First-principles data

With a learned potential, at 300 K with vibrations, on a structure that the potential relaxed and DFT didn't, we obtain for K2Sr2PbO5 in C2/m, No. 12 a V(300 K) from an ML potential including phonons of 16.45 Å^3/atom.

Calculations on Pb2OClF in Cmme, No. 67 with r2SCAN, averaged at 300 K yield a ⟨mh*⟩ of 2.148 m_0.